Computed values

[DFT (r2SCAN)] PdAl3 (Pnma): distance to the convex hull = 25 meV per atom, cohesive energy of the solid = 4.20 eV per atom, N(EF) = 0.24 per eV per atom, band value of the electronic specific heat coefficient = 2.24 mJ/(mol K²), ρ = 4.80 g cm⁻³; vs measured: PdAl3 (phase not stated): density = 4.583 g/cm³ (X-ray)
[DFT (r2SCAN)] Dy3Ir4Ge13 (Pm-3n, cubic) (remark: 4f levels left out): distance to the convex hull = 59 meV per atom, N(EF) = 0.34 per eV per atom, band value of the electronic specific heat coefficient = 16.0 mJ/(mol K²), ρ = 10.11 g cm⁻³, ΔHf (incl. SOC) = -0.508 eV per atom
[DFT (r2SCAN)] NbNiGe (Pnma, orthorhombic): distance to the convex hull = 0.0 meV per atom, cohesive energy of the solid = 5.52 eV per atom, N(EF) = 0.55 per eV per atom, band value of the electronic specific heat coefficient = 3.87 mJ/(mol K²), ρ = 8.78 g cm⁻³
[DFT (r2SCAN)] Sc2CSb (R-3m, rhombohedral): distance to the convex hull = 18 meV per atom, cohesive energy of the solid = 5.41 eV per atom, N(EF) = 0.27 per eV per atom, band value of the electronic specific heat coefficient = 2.52 mJ/(mol K²), ρ = 5.14 g cm⁻³, ΔHf (incl. SOC) = -0.859 eV per atom
[DFT (r2SCAN)] Hf6NiP2 (P-62m, hexagonal): distance to the convex hull = 39 meV per atom, cohesive energy of the solid = 6.33 eV per atom, N(EF) = 0.63 per eV per atom, band value of the electronic specific heat coefficient = 13.41 mJ/(mol K²), ρ = 12.27 g cm⁻³, ΔHf (incl. SOC) = -0.824 eV per atom
[DFT (r2SCAN)] HfNi4Al (F-43m): distance to the convex hull = 75 meV per atom, cohesive energy of the solid = 5.25 eV per atom, N(EF) = 0.61 per eV per atom, band value of the electronic specific heat coefficient = 8.58 mJ/(mol K²), ρ = 9.69 g cm⁻³, ΔHf (incl. SOC) = -0.485 eV per atom
[DFT (r2SCAN)] Ba2Au7In (P-4m2, tetragonal): distance to the convex hull = 36 meV per atom, cohesive energy of the solid = 3.59 eV per atom, N(EF) = 0.39 per eV per atom, band value of the electronic specific heat coefficient = 9.2 mJ/(mol K²), ρ = 11.85 g cm⁻³, ΔHf (incl. SOC) = -0.545 eV per atom
[DFT (r2SCAN)] TaV2Sn (Ama2, orthorhombic): distance to the convex hull = 58 meV per atom, cohesive energy of the solid = 5.23 eV per atom, N(EF) = 0.88 per eV per atom, band value of the electronic specific heat coefficient = 8.28 mJ/(mol K²), ρ = 10.05 g cm⁻³, ΔHf (incl. SOC) = -0.089 eV per atom